Ca1 Co1 La2 Ni1 (Pm) by DFT-HSE06 => cell volume (Z = 1) 131.1 Å³, volume per atom 26.21 Å³
gamma-CuI by DFT-PBE => cell volume (Z = 4) 227.8 Å³
Co2 Cu1 Fe3 O24 P6 (P1) by r²SCAN+U => cell volume 423.0 Å³, number of formula units Z 1
C4 V1 W3 (P-6m2) by DFT-r2SCAN => cell volume 81.16 Å³, number of atoms in the cell 8
Ga3 Li3 Pd2 Pt1 Zr3 (Imm2) by DFT-PBEsol => cell volume (Z = 2) 368.4 Å³, volume per atom 15.35 Å³
O7 Rb2 U2 (C2/m) by DFT-r2SCAN => cell volume 411.2 Å³, number of atoms in the cell 22, volume per atom 18.69 Å³
Cl3 Re1 (R-3m) by r²SCAN+rVV10 => cell volume (hexagonal axes, Z = 18) 1835 Å³, volume per atom 25.48 Å³
Au3 In1 Pd2 (P-6m2) by DFT (LDA) => cell volume 98.43 Å³, number of formula units Z 1
Fe1 Nb2 Ta1 Zr2 (C2/m) by BEEF-vdW => cell volume (Z = 2) 225.4 Å³
Bi1 In1 (P4/nmm) by MACE-MPA-0 (machine-learned potential) => cell volume (4 atoms) 127.2 Å³
Hf1 O6 Sr2 Zr1 (Pmm2) by DFT-PBEsol => cell volume 139.8 Å³, number of formula units Z 1
Cu2Hg2In2TeS5 (P1) by DFT-r2SCAN => cell volume 290.3 Å³, number of atoms in the cell 12
Ag3 Al1 (Pmmn) by SevenNet-l3i5 (machine-learned potential) => cell volume (8 atoms) 138.1 Å³, volume per atom 17.27 Å³
Cu2ZnTiS4 (I-4) by optB88-vdW => cell volume 309.7 Å³, number of formula units Z 2
Al2 Li1 O6 Sb1 (R3) by DFT-r2SCAN => cell volume (hexagonal axes, Z = 3) 282.3 Å³
Co2 Cu1 Nb1 (P4/mmm) by SevenNet-0 (machine-learned potential) (remark: doubtful: it relaxed to a cell whose proportions differ from the given one's by over 8%) => cell volume 49.97 Å³, number of formula units Z 1